First-principles data

- La4N2Te3 [C2/c]: r2SCAN meta-GGA lowest optical phonon at the zone centre (negative if imaginary) 54.37 cm⁻¹
- YSAG (yttrium scandium aluminum garnet): r2SCAN meta-GGA highest polar longitudinal frequency 827 cm-1
- LaAmCl6 [No. 174]: r2SCAN+rVV10 energy above hull 3 meV/atom, cohesive energy 4.47 eV/atom, density 4.84 g/cm³, formation energy with spin-orbit coupling -2.646 eV/atom
- ZnVF5 [No. 15]: r2SCAN+U electron density of states mass 27 m_e, effective density of conduction states at 300 K 3.5e+21 per cm³, distance to the next conduction band of its spin 1.15 eV, hole density of states mass 42 m_e, effective density of valence states at 300 K 6.8e+21 per cm³, distance to the next valence band of its spin 0.16 eV